Calculated properties

DFT-r2SCAN gives Rh3Al5 (#65) a cell volume of 221.9 Å³, a number of formula units Z of 2 and a volume per atom of 13.87 Å³.
DFT-r2SCAN gives Pb2UTeO8 (#14) a unit cell volume of 358.8 Å³ and a number of formula units Z of 2.
DFT-PBE predicts that Hf3Ir2 (P4/mbm) has a unit cell volume (10 atoms) of 192.6 Å³.
N12 gives TaNb3Co2Si4 (C2) a unit-cell volume of 280.5 Å³ and a number of formula units Z of 2.
SevenNet-l3i5 (machine-learned potential) predicts that YGeTaO6 (#162) has a cell volume V (Z = 2) of 227.7 Å³ and a volume per atom of 12.65 Å³.
HISS predicts that Sc4Sb2PSe (#123) has a cell volume V of 179.0 Å³ and a number of formula units Z of 1.
PET-MAD-S 1.6 (machine-learned potential) predicts that Sr3AgPd2Zn3Ga3 (#8) has a volume of the unit cell (24 atoms) of 553.4 Å³ and a volume per atom of 23.06 Å³.
DFT (LDA) gives RhPtRuAl3 (P4mm) a volume of the conventional unit cell of 79.06 Å³ and a number of formula units Z of 1.
GFN1-xTB (tight binding) gives CuAu-ordered InGaP2 (P-4m2) a volume of the unit cell of 96.30 Å³ and a number of formula units Z of 1.
HSEsol predicts that MgCd3Te3S (#8) has a unit-cell volume of 495.8 Å³ and a number of formula units Z of 2.
optB86b-vdW predicts that In2S3 (#160) has a unit-cell volume (hexagonal axes) of 360.9 Å³ and a number of atoms in the cell of 15.
MACE-MPA-0 (machine-learned potential) predicts that 15R-ZnS has a volume of the conventional unit cell (hexagonal axes, 30 atoms) of 607.7 Å³.